compound; space group; case; method; remark; result
ScMgB; P-3m1; -; DFT-r2SCAN; -; "unscreened Drude plasma energy 4.27 eV; lowest unscreened intraband plasma energy over electric-field directions 2.90 eV; lowest plasmon energy 15.44 eV; LSPR quality factor −ε′/ε″ (λ = 633 nm) 0.60; solar energy absorption of an opaque layer 31 %; luminous transmittance T_lum for a 10 nm thin film 30 %"
TcIr; P-6m2; -; DFT-r2SCAN; -; "average Bader volume of Tc 13.0 Å3; average Bader volume of Ir 15.2 Å3"
KClF6; R-3; -; DFT-PBEsol; doubtful: two programs disagree under PBEsol; lowest zone-centre optic mode frequency (negative when imaginary) 36.20 cm^-1
Heusler TiPd2Al; -; -; DFT-HSE06; -; computed energy band gap 0.0 eV
Ta5Pd2; I4/mmm; -; DFT-PBEsol; -; "elastic tensor component C33 291.1 GPa; elastic tensor component C44 93.00 GPa; Voigt-Reuss-Hill Poisson ratio ν_VRH 0.343; isotropic aggregate V_P 4.479 km s⁻¹; transverse elastic wave velocity in the polycrystal 2.189 km s⁻¹; θ_D from elastic constants 286.1 K"
Ba3AlF9; Pnma; -; DFT-r2SCAN; -; "largest phonon frequency in the Brillouin zone 660 cm^-1; mean vibrational frequency 245 cm^-1; Θ_D from the first moment of the phonon DOS 469 K; largest phonon DOS gap 100 cm^-1; ZPVE 45.5 meV/atom; specific heat at constant volume at 298 K 0.461 J/(g K)"
KNaHgTe2; I-4m2; -; r²SCAN+rVV10; -; "ab-plane effective electron mass 0.19 m_0; electron mass parallel to the c-axis 0.070 m_0"
C12H10Na2O6P2; C2/c; -; r²SCAN + SOC; -; "SOC-induced valence-band spin splitting 0.00 meV; valence-band spin-splitting strength α_v 0.00 eV Å; conduction-band spin splitting 0.00 meV; CB spin-splitting coefficient α 0.00 eV Å"
C2H6O6; P21/c; P = 6 GPa; optPBE-vdW; -; electron effective mass m* 4.61 m_0
PbSnS2; Pmc21; -; r²SCAN+rVV10; -; "energy of exfoliation 34.6 meV/Å^2; exfoliation energy per atom 153 meV/atom; vacuum level difference between the two sides of the monolayer 0.86 eV; layer thickness d (between outermost atomic centres) 2.92 Å"
YB; R-3m; -; r²SCAN+rVV10; -; "energy above the hull (EAH) 60 meV/atom; atomization energy per atom 5.75 eV/atom; crystallographic density D_x 4.85 g/cm³"
Ba3LaInSe6; R-3c; -; r²SCAN+rVV10; -; "average Bader charge of Ba 1.46 e; average Bader charge of La 1.81 e; average Bader charge of In 1.20 e; average Bader charge of Se -1.23 e"
AuAsTe; C2/c; temperature: 300, mass of: As, mass: 121.8; Boltzmann equation in r²SCAN+rVV10, with As's mass set to 121.8; -; "average lattice thermal conductivity at 300 K (BTE, r2SCAN) with the atomic mass of one element changed 3.40 W m⁻¹ K⁻¹; r2SCAN Boltzmann-transport lattice thermal conductivity κ_l along the best-conducting direction at 300 K after mass substitution on one element 4.63 W m⁻¹ K⁻¹; lowest directional κ_L at 300 K (r2SCAN, phonon BTE, mass of one element altered) 1.72 W m⁻¹ K⁻¹; κ_L,max/κ_L,min at 300 K (r²SCAN, BTE, mass of one element modified) 2.69; mean phonon thermal conductivity of the isotopically pure crystal at 300 K from the Boltzmann transport equation in r2SCAN, with the mass of one element altered 3.42 W m⁻¹ K⁻¹; r²SCAN BTE mode-averaged phonon linewidth normalized by frequency at 300 K with mass substitution on one element 0.86 %"
NbVO4; P2/c; -; r²SCAN+U; -; "average Bader charge of Nb 2.87 e; average Bader charge of V 2.01 e; average Bader charge of O -1.22 e"
PrTa3O9; P21/m; -; DFT-r2SCAN; 4f levels left out; "computed min. direct gap 3.88 eV; computed band gap in the presence of spin-orbit coupling 3.69 eV; computed smallest direct gap including spin–orbit coupling (SOC) 3.81 eV"
K3ReTeO8; R3m; -; DFT-r2SCAN; -; "V_zz at the Re nucleus 0.167 ×10²¹ V/m²; η_Q(Re) 0.00; size of the Re NMR quadrupolar coupling C_Q 7.81 MHz; highest pure quadrupole resonance frequency of rhenium 2.34 MHz; V_zz at the Te nucleus -0.056 ×10²¹ V/m²; η_Q(Te) 0.00"
Ti3Al(20-21) [P63/mmc]/Si3Ge(110) [P-4m2] [diamond structure (100)] interface; -; -; r²SCAN+rVV10 with HSE06 band edges; this method failed a lab check: a barrier's change between two metals on one substrate; "n-SBH 0.37 eV; p-SBH 0.46 eV"
YZn2Sn2; Cmcm; -; DFT-r2SCAN; -; "average Bader volume of Y 16.5 Å3; average Bader volume of Zn 16.4 Å3; average Bader volume of Sn 28.5 Å3"
Ba3FeO5; Pnma; -; r²SCAN+U; -; "average Bader charge of Ba 1.55 e; average Bader charge of Fe 1.73 e; average Bader charge of O -1.27 e"
Lu4PdPtN4; Cmmm; -; DFT-PBEsol; -; ΔE_f -1.6 eV/atom
V6WFe; Amm2; +1% biaxial strain in the (001) plane; DFT-r2SCAN; -; "lattice constant a 4.260 Å; lattice parameter b 6.029 Å; c-axis length 8.220 Å; crystallographic density D_x 8.579 g/cm³; mean nearest-neighbour distance 2.528 Å; minimum distance from V to its nearest neighbors 2.516 Å"
Hf6CrSi2; P-62m; -; DFT-r2SCAN; -; largest local spin moment inside an integration sphere 2.15 μ_B
Ruddlesden-Popper Ca2MnO4; I41/acd; -; DFT-r2SCAN; -; average volume per atom 11 A^3/atom
Co5Ni; Cmmm; ε = +1.6% along [100], all other strain components zero; HSEsol; -; net magnetic moment μ 1.7 Bohr magnetons per atom